crystal	space group	functional	remark	result
Pt$_{2}$Ag	P-3m1	r²SCAN	-	volume of the conventional unit cell 47.28 Å³; number of atoms in the cell 3
KBaRuH$_{7}$	P-42$_{1}$m	PBEsol	-	cell volume V (Z = 2) 275.4 Å³
Pd$_{4}$H$_{3}$	Pm-3m	LDA	-	unit cell volume 63.84 Å³; number of atoms in the cell 7
BaSrSnTiO$_{6}$	Pmm2	rigid-ion Morse (force field)	doubtful	conventional cell volume 130.8 Å³; number of atoms in the cell 10
KMn4As3	P4/mmm	optPBE-vdW	doubtful: it relaxed to a cell whose proportions differ from the given one's by over 8%	unit-cell volume 151.1 Å³; number of formula units Z 1
ordered Sr$_{0.25}$Ca$_{0.75}$HfO$_{3}$	Pm	r²SCAN	-	volume of the unit cell 258.8 Å³; number of atoms in the cell 20
ZnAl$_{2}$Se$_{4}$	P-42m	PBEsol	-	cell volume 163.2 Å³; number of atoms in the cell 7
ordered HgS$_{0.5}$Se$_{0.5}$	P3m1	PET-MAD-S 1.6 (machine-learned potential)	-	unit-cell volume (16 atoms) 447.2 Å³
KMg$_{4}$Bi$_{3}$	R-3m	r²SCAN+D3(BJ)	-	unit cell volume (hexagonal axes) 752.2 Å³; number of atoms in the cell 24
TiMo$_{5}$	P-3m1	r²SCAN	-	unit-cell volume (6 atoms) 93.49 Å³
ScAg2AsS4	P2/m	PBEsol	-	volume of the conventional unit cell (Z = 1) 146.8 Å³; volume per atom 18.35 Å³
ZnIn$_{2}$GeN$_{4}$	Pc	r²SCAN	-	conventional cell volume (Z = 10) 1070 Å³